First-principles data

Compound	Symmetry	Case	Functional	Remark	Formation energy [eV]
tetragonal Ag2CdI4	I-42m	neutral silver vacancy (VAg), 35-site supercell, all Δμ = 0 relative to the elemental phases	r2SCAN	-	1.15
Cs2AgAs	Cmcm	neutral silver vacancy (VAg), 32-site supercell, all Δμ = 0 relative to the elemental phases	HSE06	doubtful: it includes the strain energy of another functional's geometry	1.47
Fe5CoGe6	P2/m	neutral iron vacancy (VFe) (site 2 of 4), 24-site supercell, all Δμ = 0 relative to the elemental phases	PET-OMat-S (machine-learned potential)	-	0.67
NbW2ReSe8	Imm2	neutral Re-on-Se antisite (site 1 of 4), 24-atom cell, from the pure elements	rVV10	doubtful	5.53
YSiTe3	-	neutral Si-on-Te antisite in a sheet, 40-atom cell, from the pure elements	HSE06	doubtful: it includes the strain energy of another functional's geometry	3.46
Ba3Al2Ge2	Immm	neutral barium vacancy (VBa), Wyckoff position 4j (0.5, 0, 0.18), Ba-rich limit	r2SCAN	-	2.04
Ba4LaS5	I4/m	neutral sulfur vacancy (VS), S-rich regime	r2SCAN+rVV10	-	5.37
Ca3Pd2Au	Cmmm	neutral C interstitial, 24-atom cell, from the pure elements	TM	doubtful: it includes the strain energy of another functional's geometry	1.87
Pt3Si4	C2/m	neutral platinum vacancy (VPt), Pt-rich regime	r2SCAN	-	1.77
RuNi2Al3	P-3m1	neutral nickel vacancy (VNi), 36-site supercell, all Δμ = 0 relative to the elemental phases	HSE06	doubtful: it includes the strain energy of another functional's geometry	1.06
TiSn2PtSe8	P1	neutral Sn-on-Se antisite (site 3 of 8), 24-atom cell, from the pure elements	PET-OMat-S (machine-learned potential)	doubtful: it includes the strain energy of another functional's geometry	0.40
Fe3Al5	P4/mmm	neutral iron vacancy (VFe) (site 1 of 2), Al-rich environment, 32 atoms per supercell	PET-OMat-S (machine-learned potential)	-	0.72
Pd6B	C2/c	neutral boron vacancy (VB), B-rich environment, 42 atoms per supercell	r2SCAN	doubtful	1.66
Zr2AuAl3	R-3m	neutral Au vacancy, 48-atom cell, from the pure elements	PET-OMAD-S (machine-learned potential)	-	2.80
Y4CNS2	P-3m1	neutral nitrogen vacancy (VN), 32-site supercell, all Δμ = 0 relative to the elemental phases	r2SCAN+rVV10	doubtful: it includes the strain energy of another functional's geometry	4.84
CoCu7	I4/mmm	neutral copper vacancy (VCu) (site 3 of 3), Cu-rich environment, 32 atoms per supercell	MACE-MPA-0 (machine-learned potential)	-	1.17
LaZrNi2Ge2	P-3m1	neutral nickel antisite on the lanthanum site (NiLa), 24-site supercell, all Δμ = 0 relative to the elemental phases	HSE06	doubtful: it includes the strain energy of another functional's geometry	4.07
HgZn2Te3	Pm	neutral zinc vacancy (VZn) (site 3 of 4), 24-site supercell, all Δμ = 0 relative to the elemental phases	SevenNet-l3i5 (machine-learned potential)	-	1.32
Ba3Y2MoO9	P-3m1	neutral oxygen vacancy (VO) (6-fold site), 30-site supercell, all Δμ = 0 relative to the elemental phases	HSE06	doubtful: it includes the strain energy of another functional's geometry	5.09
Mg2Ru2P	C2/m	neutral interstitial hydrogen atom (H_i), 30-site supercell, all Δμ = 0 relative to the elemental phases	HSE06	doubtful: it includes the strain energy of another functional's geometry	0.32
Mg2HfSnO6	R3	neutral hafnium antisite on the tin site (HfSn), 40-site supercell, all Δμ = 0 relative to the elemental phases	PBEsol	-	-5.30
Ca2Zn4Ga3Si	P-4m2	neutral zinc vacancy (VZn) (site 3 of 3), 30-site supercell, all Δμ = 0 relative to the elemental phases	HSE06	doubtful: it includes the strain energy of another functional's geometry	0.16
Sc2Hf2N3	P-1	neutral hafnium vacancy (VHf), 28-site supercell, all Δμ = 0 relative to the elemental phases	r2SCAN	-	3.40
InGaSb2	Pm	neutral Sb vacancy (site 1 of 6), 24-atom cell, from the pure elements	r2SCAN	-	2.60